According to r2SCAN, Cs2PbHgBr6 (#123) has a unit cell volume of 386.3 Å³ and a number of formula units Z of 1.

According to r²SCAN+rVV10, RbTi(CO3)2 (#118) has a unit cell volume (20 atoms) of 288.6 Å³.

According to r2SCAN, marcasite-type OsP2 has a unit cell volume (Z = 2) of 88.67 Å³.

At the PET-OMat-S (machine-learned potential) level, GaAlTe3 (Imma) shows a unit cell volume of 584.0 Å³ and a number of atoms in the cell of 20.

At the HSE06+D3 level, Cu2Se3 (#36) shows a unit cell volume of 387.0 Å³, a number of formula units Z of 4 and a volume per atom of 19.35 Å³.

According to PBEsol, LaNi2In (#166) has a unit cell volume (hexagonal axes) of 232.7 Å³, a number of atoms in the cell of 12 and a volume per atom of 19.39 Å³.

According to HSEsol, CsScSnS4 (#12) has a unit cell volume of 784.8 Å³, a number of atoms in the cell of 28 and a volume per atom of 28.03 Å³.

According to PBEsol, Ca2LaInSi (I4mm) has a unit cell volume (Z = 2) of 284.2 Å³.

At the r2SCAN level, Ba3InIr2O9 (P63/mmc) shows a unit cell volume of 422.4 Å³ and a number of formula units Z of 2.

At the PBEsol level, Os (#194) shows a unit cell volume of 27.82 Å³, a number of atoms in the cell of 2 and a volume per atom of 13.91 Å³.

According to r2SCAN, AgTaS3 (#63) has a unit cell volume of 372.6 Å³ and a number of atoms in the cell of 20.

According to PBEsol, Hf4AlC2Te (#187) has a unit cell volume of 133.9 Å³ and a number of formula units Z of 1.

At the PBEsol level, NiFe8Pt (#65) shows a unit cell volume of 228.8 Å³ and a number of atoms in the cell of 20.

According to r2SCAN, LaScCo10 (#47) has a unit cell volume of 166.4 Å³, a number of atoms in the cell of 12 and a volume per atom of 13.87 Å³.

At the rev-vdW-DF2 level, Ge3S5Te (#156) shows a unit cell volume of 188.4 Å³ and a number of atoms in the cell of 9.

At the r²SCAN+rVV10 level, Mg3SiPo (#166) shows a unit cell volume (hexagonal axes) of 794.7 Å³ and a number of atoms in the cell of 30.

At the r2SCAN level, TlMnSbI6 (#149) shows a unit cell volume (9 atoms) of 385.2 Å³.

According to BLYP, cubic CsCdCl3 has a unit cell volume of 162.6 Å³ and a number of atoms in the cell of 5.

At the PET-OMAD-S (machine-learned potential) level, BaZn2AgSi (#107) shows a unit cell volume (Z = 2) of 209.9 Å³.

At the MACE-MPA-0+D3(BJ) (machine-learned potential) level, BiBO3 (#14) shows a unit cell volume of 261.9 Å³ and a number of atoms in the cell of 20.

At the PBEsol level, CoPd (#187) shows a unit cell volume of 25.50 Å³ and a number of formula units Z of 1.

According to PET-MAD-S 1.6 (machine-learned potential), InPbI3 (#63) has a unit cell volume of 832.3 Å³ and a number of atoms in the cell of 20.

At the r²SCAN+rVV10 level, Ni3GeS5 (#166) shows a unit cell volume (hexagonal axes, 216 atoms) of 3465 Å³.

According to r2SCAN, TaZr3 (#25) has a unit cell volume (Z = 1) of 87.09 Å³.